Calculated properties

Crystal  Symmetry  Theory  Result
Cu8HgCd15In7BS32  P1  r2SCANh  volume of the conventional unit cell 1452 Å³; number of atoms in the cell 64
hcp indium metal  P6$_{3}$/mmc, no. 194  DFT (LDA)  volume of the conventional unit cell 49.29 Å³; number of atoms in the cell 2
sillenite-type Bi$_{12}$AlO$_{20}$  -  DFT-r2SCAN  volume of the conventional unit cell 1032 Å³; number of atoms in the cell 66
LiRh$_{2}$Al  Fm$\bar{3}$m, no. 225  DFT-PBEsol  volume of the conventional unit cell 200.5 Å³; number of atoms in the cell 16
AlIn$_{2}$Ga$_{2}$As$_{5}$  Cm, no. 8  DFT-r2SCAN  volume of the conventional unit cell 498.4 Å³; number of formula units Z 2
Ga2AlP3  Cm  DFT-PBEsol  volume of the conventional unit cell (24 atoms) 485.3 Å³
magnesium aluminum oxide  Pnma, no. 62  DFT-r2SCAN  volume of the conventional unit cell (28 atoms) 268.8 Å³
francium thorium iodide (Fr2ThI6)  P-3m1  PET-MAD-S 1.6+D3(BJ) (machine-learned potential)  volume of the conventional unit cell 440.6 Å³; number of atoms in the cell 9